Calculated properties

Q: What does DFT-HSE06 give for ScTa<sub>2</sub>(P<sub>2</sub>O<sub>7</sub>)<sub>3</sub> in P2<sub>1</sub>/c, No. 14?
A: The max abs(m) in Ta atomic spheres is 0.20 Bohr magnetons.

Q: What does DFT-HSE06 give for Pb2CeCrO6 in P21/c?
A: The max abs(m) in Cr atomic spheres is 1.70 Bohr magnetons.